{"formula": "C6H14F4N2O2Zr", "sg": "P-1", "xc": "r²SCAN+rVV10", "energy above the ground-state hull [meV per atom]": 140, "crystal binding energy relative to isolated atoms [eV atom⁻¹]": 4.55, "ρ [g cm⁻³]": 2.06}
{"formula": "KGe3TaO9", "sg": "P-6c2", "xc": "DFT-r2SCAN", "ρ [g cm⁻³]": 4.47, "crystal binding energy relative to isolated atoms [eV atom⁻¹]": 5.49}
{"formula": "ZrPt₅Al", "sg": "No. 123", "xc": "DFT-r2SCAN", "absorption cross section per unit volume of a small sphere in water from 400 to 700 nm [μm²/μm³]": 7.4, "absorption cross section per unit volume of a small sphere in water from 700 to 1350 nm [μm²/μm³]": 2.8}
{"formula": "Ca4PtIn", "sg": "C2/c", "xc": "DFT-r2SCAN", "ρλ along the worst axis [×10⁻¹⁶ Ω m²]": 36.7}
{"formula": "C₇H₄AgNO₂S₂", "sg": "No. 14", "xc": "r²SCAN+rVV10", "vertical distance between the top and bottom atoms of a layer [angstrom]": 12.48, "interlayer spacing in the crystal [angstrom]": 12.49, "shortest interlayer contact [angstrom]": 2.21}
{"formula": "SrLaCuTe₂Se", "sg": "No. 63", "xc": "r²SCAN+rVV10", "heat of formation [eV atom⁻¹]": -1.57}
{"formula": "Sr₂In₂O₅(100) grown on NaBr(100)", "xc": "r²SCAN+rVV10", "shortest distance across the interface [angstrom]": 2.21}
{"formula": "Fe₂CoSn₃", "sg": "No. 65", "xc": "LDA (VWN)", "remark": "doubtful: the result may owe much to the strain of another method's geometry", "density of states N(E) averaged over approximately EF ± 0.2 eV [states/eV per atom]": 1.202, "spin polarisation in the vicinity of the Fermi level [%]": -53.15, "largest local magnetic moment (spin contribution) [μ_B]": 1.666}
{"formula": "Sr₃CaHf₄O₁₂", "sg": "No. 6", "xc": "DFT-HSE06", "computed smallest direct gap [eV]": 5.91, "computed band gap in the presence of spin-orbit coupling [eV]": 5.81, "computed SOC-corrected minimum direct gap [eV]": 5.81}
{"formula": "Ag₃Sb₃O₆(PO₄)₂", "sg": "No. 14", "xc": "DFT-r2SCAN", "electron effective mass along [010] [m₀]": 0.34, "me* at 7° from c [m₀]": 0.35, "effective mass of conduction electrons along a direction inclined 7° to the reciprocal lattice vector a* [m₀]": 0.41}
{"formula": "TlAcI", "sg": "No. 166", "xc": "r²SCAN+rVV10 shifted to the HSE06 gap", "computed optical absorption onset relative to Eg [eV]": 0.52, "photon energy at which the direct absorption coefficient reaches 10 μm⁻¹ [eV]": 1.57, "α_direct at λ = 589 nm [per μm]": 61, "η_max of an ideal 0.5 μm thick solar cell (direct transitions only) [%]": 14.0}
{"formula": "Rb₂Cd₂Po₂S", "sg": "No. 12", "xc": "r²SCAN+rVV10", "energy separation between the two highest valence bands [eV]": 0.04}
{"formula": "NiO(OH)", "sg": "No. 8", "case": "(010)-oriented surface", "xc": "r²SCAN+U", "specific surface energy [J/m2]": 1.38}
{"formula": "SrCu₂GeSe₄", "sg": "No. 40", "xc": "DFT-HSE06", "computed smallest direct gap [eV]": 1.85, "computed band gap in the presence of spin-orbit coupling [eV]": 1.70}
{"formula": "La3In2Al2", "sg": "C2/m", "xc": "DFT-r2SCAN", "magnetization [T]": 0.040, "spin polarization at EF [%]": 7}
{"formula": "NiPd₂Cu₃", "sg": "No. 123", "xc": "DFT-r2SCAN", "modulus of the palladium nuclear quadrupole coupling e²Qq/h [MHz]": 13.6, "highest nuclear quadrupole resonance frequency of palladium [MHz]": 4.07}